DFT results

According to r2SCAN+D4, C13H9N5Cl2 [P-1] has a total magnetic moment of 0.00 μB per formula unit.
According to DFT (r2SCAN), Ca2 I1 N1 [P6_3/mmc] has a total magnetic moment of 0.00 μB/formula unit.
According to DFT-PBE, TiNbMoAl [F-43m] has a net magnetic moment of 0.00 μB per formula unit.
According to DFT (r2SCAN), A15 V3Ga [Pm-3n] has a magnetic moment of 0.00 μB per formula unit.
At the DFT (LDA) level, Al2 Mn4 Ta1 Ti1 [P4/mmm] (remark: another spin order may be lower) shows a magnetic moment of 4.86 μB/formula unit.
At the DFT (r2SCAN) level, Hg2 O6 Pd1 Pu1 [C2/m] shows a total spin moment of 0.00 μB/formula unit.
According to DFT (r2SCAN), Al5 Y4 Zr1 [P4/mmm] has a total spin moment of 0.67 μB per formula unit.
According to DFT (r2SCAN), Os3 Ru6 Sb4 Ti7 [R-3m] has a magnetic moment of 0.00 μB per formula unit.
According to DFT-PBEsol, Cu(HSO4)2 [P21/c] has a net moment of 1.00 μB/formula unit.
According to r2SCAN+rVV10, Ba1 In1 Te4 Y1 [Pnma] has a net moment of 0.00 μB/formula unit.
According to AM05+U, cubic CaVO3 [Pm-3m] (remark: another spin order may be lower) has a net magnetic moment of 1.0 μB per formula unit.
At the DFT (r2SCAN) level, SrPt3Sb [P4mm] shows a net magnetic moment per formula unit of 0.00 μB.
At the DFT (r2SCAN) level, ErNiSi2 [Cmcm] (remark: 4f moments left out) shows a net moment per formula unit of 0.00 μB.
According to DFT (r2SCAN), Fe6 Ni1 Pd1 [P4/mmm] (remark: another spin order may be lower) has a magnetic moment of 18.45 μB per formula unit.
At the r2SCAN+U level, Cr1 Li4 O6 Sc1 [C2] shows a total spin moment of 1.00 μB/formula unit.
At the DFT (r2SCAN) level, Al2 N8 Zr5 [P-3m1] shows a net magnetic moment of 0.00 μB/formula unit.
According to hybrid DFT (HSE06), Ga2 O6 Sr3 [I4/mmm] has a net moment of 0.00 μB/formula unit.
According to DFT (r2SCAN), Nb1 O4 Ru1 [Cmmm] has a net moment of 1.18 μB/formula unit.
According to DFT (r2SCAN), Cu7 Ge2 [P-62m] has a net moment of 0.00 μB per formula unit.
At the PBEsol+SOC level, Cd4 Co3 Fe1 [P4/mmm] (remark: another spin order may be lower) shows a magnetic moment per formula unit of 5.91 μB.
According to DFT (r2SCAN), Ga5 O12 Sc3 [Ia-3d] has a net moment of 0.00 μB per formula unit.
According to DFT (r2SCAN), F6 P1 Rb1 [P6_3/mmc] has a magnetic moment of 0.00 μB/formula unit.
At the hybrid DFT (HSE06) level, Fe1 O2 [I-42d] shows a total spin moment per formula unit of 0.00 μB.
According to r2SCAN+rVV10, La4Sb2O [P21/m] has a magnetic moment of 0.00 μB/formula unit.